We ran DFT-r2SCAN on AcScNpO6 (P-31c) and found that its modulus of the Np atomic spin moment with SO coupling is 0.94 Bohr magnetons and its total spin magnetization with SOC is 0.94 μB per formula unit.